Simulation summary

With r²SCAN, we obtain for Fe₅Si [P-62m] a density of states N(E) averaged over approximately EF ± 0.2 eV of 0.903 states/eV per atom, a spin polarization near the Fermi level of -52.45 % and a maximum local spin moment of 2.431 μ_B. Calculations on CuRu₃Sc₂ [R-3m] with r²SCAN yield a density ρ of 8.01 g cm⁻³.